tetragonal ordered K0.5Na0.5MgBi (P4mm)
functional: r²SCAN
cell volume (6 atoms): 188.5 Å³

tetragonal GaAlSb2 (P-4m2)
functional: LDA
unit-cell volume: 113.2 Å³
number of formula units Z: 1
volume per atom: 28.30 Å³

hexagonal Mg6ZnGa2 (P-62m)
functional: r²SCAN
cell volume V (Z = 1): 175.0 Å³

monoclinic ordered In0.5Ga0.25Al0.25As (Cm)
functional: PET-OMAD-S (machine-learned potential)
unit cell volume (16 atoms): 406.1 Å³

trigonal Ni2CuIn2 (P3m1)
functional: r2SCAN-L
unit cell volume (Z = 1): 80.79 Å³
volume per atom: 16.16 Å³

orthorhombic Sc5Co2In4 (Pbam)
functional: r2SCAN+rVV10
volume of the conventional unit cell (22 atoms): 429.0 Å³
volume per atom: 19.50 Å³

triclinic AlGa4N3As2 (P1)
functional: PET-OMat-S+D3(BJ) (machine-learned potential)
unit cell volume: 150.9 Å³
number of atoms in the cell: 10

rhombohedral AlCdInO4 (R3m)
functional: GGA-PBEsol
unit cell volume (hexagonal axes): 256.3 Å³
number of atoms in the cell: 21